Calculations on SrHOCl [P6₃mc, #186] (+2.25% (112̄0) biaxial strain) with GGA-PBEsol yield an energy relative to the unstrained cell of 3.325 meV/atom and a mean in-plane stress, positive in tension of 1.421 GPa.

With r²SCAN+U, we obtain for CsRbNpCl6 [P-31c] a nearest neighbours (Np–Cl) of 2.62 Å, a nearest neighbours (Rb–Cl) of 3.34 Å and a nearest neighbours (Cs–Cl) of 3.51 Å.

With DFT-LDA, we obtain for BaPb2MgO [P4/mmm] a lowest optical phonon at the zone centre (negative if imaginary) of -89.14 cm⁻¹.

With r²SCAN, we obtain for HfNb₂Ge [Cmcm, #63] a nearest neighbours (Nb–Nb) of 2.72 Å, a nearest neighbours (Nb–Ge) of 2.75 Å and a nearest neighbours (Hf–Ge) of 2.77 Å.

With HSE06 + spin-orbit coupling, we obtain for the In₀.₆₈₇₅Ga₀.₃₁₂₅As₀.₈₁₂₅P₀.₁₈₇₅/AlAs interface, strained to In₀.₃₁₂₅Al₀.₆₈₇₅As₀.₉₃₇₅P₀.₀₆₂₅ (001) an electron barrier from the first layer into the second of 0.608 eV, a hole barrier from the first layer into the second of 0.508 eV, a theoretical first layer's gap of 0.687 eV and a theoretical second layer's gap of 1.80 eV.

Calculations on PdTe(101̄0) on top of tetragonal MoO₂(100), coincidence cell 2 with r²SCAN+rVV10 yield a work of separation of 0.294 J/m², a shortest distance across of 2.79 Å and a contact potential of -1.16 eV.

With r²SCAN, we obtain for Ca4In3Ge [P4/mmm] a width of hyperbolic range of 0.00 eV and a mean interband ε2 from 800 to 2500 nm of 23.

Calculations on the AgF₂(010) surface [Pbcn, #60] (10.6 Å thick layer) with GGA-PBEsol yield a surface energy of 0.78 J/m2.